Computed values

* NbSeTe (R3m), sheet, 1 layer: DFT-LDA energy of cleavage 0.4 J m-2
* AgS2 (No. 69), ultrathin sheet, 3 layers: rVV10 energy of cleavage 0.4 J m-2
* Zr3TaSe8 (C2/m), sheet, 2 layers: r2SCAN+D3(BJ) energy of cleavage 0.4 J m-2
* HfSe2 (No. 166), ultrathin sheet, 4 layers: HSE06+D3 energy of cleavage 0.2 J m-2
* Hf2Se3TaTe3 (No. 8), ultrathin sheet, 2 layers: rVV10 energy of cleavage 0.4 J m-2
* MoNbS3Se (No. 6), ultrathin sheet, 2 layers: r2SCAN+D3(BJ) energy of cleavage 0.5 J m-2
* UB2O6 (C2/c), sheet, 2 layers: rVV10 energy of cleavage 0.4 J m-2